[r2SCAN meta-GGA] ZnP4O11 (P-1): hole effective mass m_h* at 15° from the (001) normal = 2.7 m0, hole effective mass m_h* at 11° to the [1−10] axis = 4.6 m0